Q: What does HSE06+D3(BJ) give for SbNTe (space group #14) (+1% biaxial strain in the (001) plane)?
A: The mean in-plane stress, positive in tension is 0.096 GPa.

Task: estimate the GGA-PBEsol result for In$_6$N$_4$PAs (space group #156) (+1% biaxial strain in the (0001) plane).
Answer: mean in-plane stress, positive in tension 1.640 GPa